Computed values

Calculations on YBaK2Se3I (#11) with a learned potential, harmonic, on a structure that the potential relaxed and DFT didn't yield an edge ratio ν_high/ν_low of the lowest-lying vibrational band gap predicted by an ML potential (1 for a gapless spectrum) of 1, a zero-point energy from a machine-learned potential of 21.0 meV/atom and a S_vib (298 K, MLIP) of 343.2 J/(mol K).

With PET-MAD, harmonic, on a structure that the potential relaxed and DFT didn't, we obtain for Y2Mg4C3Se (P-3m1) (at: M) an edge ratio ν_high/ν_low of the lowest-lying vibrational band gap predicted by an ML potential (1 for a gapless spectrum) of 1.09, a zero-point energy from a machine-learned potential of 55.4 meV/atom, a S_vib (298 K, MLIP) of 216 J/(mol K) and a frequency of the lowest phonon branch at M with a machine-learned interatomic potential (negative values denote imaginary frequencies) of 97 1/cm.